Calculated properties

TiVMn2As4 [P2/m] / r²SCAN / arsenic 4s occupation number per atom: 1.7 / centre of gravity of the occupied As 4s states with respect to the Fermi energy: -11.46 eV / arsenic 4p occupation number per atom: 3.9 / centre of gravity of the occupied As 4p states with respect to the Fermi energy: -3.54 eV
CaLa2As2 [P4/mbm, no. 127] / r2SCAN+rVV10 / real part ε1 of the complex permittivity for 633 nm light: 6.9 / Im(ε) at 633 nm: 8.8
C30H30N6O4 [P-1, no. 2] / r2SCAN+rVV10 / hull distance: 257 meV per atom / cohesive energy of the solid: 4.95 eV/atom / crystal density: 1.45 g/cc
RbLaMo2O8 [P4/nnc, no. 126], at a temperature of 600 K / r²SCAN / phonon thermal conductivity in the a direction inside one 100 nm grain: 1.0 W m-1 K-1 / κL along b in a single 100 nm grain: 1.0 W m-1 K-1 / c-axis κph within one 100 nm crystallite: 1.2 W m-1 K-1
Pt(111)/VN(100), lattice match 2 / r2SCAN+rVV10 / work of separation: 2.55 J m⁻² / minimum distance across the interface d_min: 2.14 Å / contact potential: 1.98 eV
In6Ga2TeSe7 [Cm, no. 8], sheet, layer number N = 1 / TM / calculated minimum direct energy gap: 1.779 eV
SrMn2As2 [P-3m1, no. 164] / HISS (remark: not the ground state; doubtful: it relaxed to a cell whose proportions differ from the given one's by over 8%) / lowest optical-branch frequency at the BZ center (negative for an imaginary mode): 93.82 cm-1
Cs2MgCl4 [Pnma, no. 62], (101) surface plane, top layer half a plane of Cl, then half a plane of Cl and CsMg / r2SCAN+rVV10 / surface energy per unit area: 0.3 J m⁻²
Cs2AgZn(SCN)5 [Pmn21] / r²SCAN / hull distance: 169 meV per atom / cohesive energy of the solid: 4.56 eV/atom / crystal density: 2.80 g/cc
ScMgAu2Ga2 [P-3m1] / r²SCAN / average net Bader charge per Sc atom: 1.59 e / average net Bader charge per Mg atom: 1.62 e / average net Bader charge per Au atom: -1.61 e / average net Bader charge per Ga atom: 0.01 e
melt-quenched amorphous SiC0.667 (2.468 g/cc) / r2SCAN+rVV10 (remark: a learned potential made the glass; this method failed its lab check; its conductivities tend to be low) / vibrational thermal conductivity at 600 K in the Allen–Feldman model: 1.05 W m-1 K-1
Li6BrCl5 [C2/m, no. 12] / r²SCAN / hull distance: 7 meV per atom / cohesive energy of the solid: 3.45 eV/atom / crystal density: 2.38 g/cc
BaMg2Sn2 [P4/nmm, no. 129], (114) surface plane / r²SCAN (remark: perhaps lowered by a distortion) / surface energy per unit area: 0.7 J m⁻²
ilmenite CdTiO3, (10-14) surface plane / r2SCAN+rVV10 / surface energy per unit area: 1.1 J m⁻²
Sc3Cu2In4 [C2/m, no. 12] / r²SCAN / indium 5p occupation number per atom: 2.5 / centre of gravity of the occupied In 5p states with respect to the Fermi energy: -2.81 eV
Sr2ZnSn2OS6 [P-421m], on the r2SCAN structure / r2SCANh / calculated smallest direct gap: 3.15 eV [lab value: band gap 3.52 eV (tetragonal)]
Ca2SnO4 [Pbam] / r²SCAN / mean atoms-in-molecules (AIM) basin volume for Ca: 11.7 Å³ / mean atoms-in-molecules (AIM) basin volume for Sn: 10.4 Å³ / mean atoms-in-molecules (AIM) basin volume for O: 14.4 Å³
LiBiBr4 [C2/m, no. 12] / r2SCAN+rVV10 / hull distance: 17 meV per atom / cohesive energy of the solid: 2.79 eV/atom / crystal density: 4.96 g/cc / E_form (SOC): -1.042 eV/atom
Sc3ZrZn2 [P4/mmm, no. 123] / r²SCAN / interband ε2 at 3 eV: 12 / interband ε2 at 5 eV: 5.3
Na2LiVCl6 [R3, no. 146] / r2SCAN+U / nearest-neighbour V–Cl distance: 2.39 Å / nearest-neighbour Li–Cl distance: 2.49 Å / nearest-neighbour Na–Cl distance: 2.74 Å
Mn6Fe3Co2Ni [Cc, no. 9] / HSEsol / calculated band gap Eg: 0.0 eV
CsAuBr6 [P-1, no. 2] / r2SCAN+rVV10 / electron effective mass mn* (density of states): 2.7 m₀ / Nc at room temperature: 1.1e+20 cm^-3 / splitting between the lowest and second-lowest conduction bands: 0.85 eV / hole effective mass mh*: 2.7 m₀ / effective hole mass for density of states calculations: 4.2 m₀ / Nv at room temperature: 2.1e+20 cm^-3
MgTiCu2 [P4/mmm, no. 123] / PBEsol+SOC / net magnetization: 0.1 μ_B/atom
FeUI6 [C2/m, no. 12] / r2SCAN+U+rVV10 / max. atomic-sphere spin moment ms: 3.65 Bohr magnetons